Computed values

1. amorphous Hf69Al18Ti13 oxide: r2SCAN+rVV10 (remark: a learned potential made the glass; this method failed its lab check; its conductivities tend to be low) thermal conductivity (Allen-Feldman, 600 K) 1.04 W m-1 K-1
2. amorphous Ta59Al28Bi13 oxide: r2SCAN+rVV10 (remark: a learned potential made the glass; this method failed its lab check; its conductivities tend to be low) thermal conductivity (Allen-Feldman, 600 K) 0.761 W m-1 K-1